Computed values

compound; symmetry; functional; result
W7Tc5Zn2Si22; Cmmm; DFT-r2SCAN; "volume of the conventional unit cell 951.8 Å³; number of formula units Z 2"
Sc4Sb2O; I4/mmm; r²SCAN+rVV10; volume of the conventional unit cell (Z = 2) 277.1 Å³
SrMo3Te3; P63/m; r²SCAN+rVV10; "volume of the conventional unit cell (14 atoms) 345.2 Å³; volume per atom 24.66 Å³"
HgTe; F-43m; PET-OMat-S+D3(BJ) (machine-learned potential); volume of the conventional unit cell (Z = 4) 281.4 Å³